Simulation summary

Within r²SCAN+U, rhombohedral CaCoC2O6 (R-3, no. 148) is found to have a minimum carbon–oxygen bond distance d_min of 1.29 Å, a minimum cobalt–oxygen bond distance d_min of 2.11 Å and a minimum calcium–oxygen bond distance d_min of 2.36 Å.